SrRuTaO6 (space group P312), (0001) surface, ending in half a plane of Sr over 3 O / r²SCAN / sphere-integrated magnetic moment of the topmost ruthenium atoms 1.55 μB
hexagonal La6PtSn2 (space group P-62m), (10-10) surface, La termination above Sn and La / r²SCAN / sphere-integrated magnetic moment of the topmost lanthanum atoms 0.11 μB
Ti2V2Ru (space group I4/mmm), (103) surface, ending in V over Ti / r²SCAN / sphere-integrated magnetic moment of the topmost vanadium atoms 1.98 μB
TmCoSn (space group Pnma), (101) surface, ending in TmSn over Tm / r²SCAN (remark: 4f moments left out) / sphere-integrated magnetic moment of the topmost cobalt atoms 1.61 μB